Computed values

1. orthorhombic Ba₈Mg₂In in Immm, orthorhombic: r2SCAN magnetic polarization J 0.075 T, spin polarization of the density of states at the Fermi level 4 %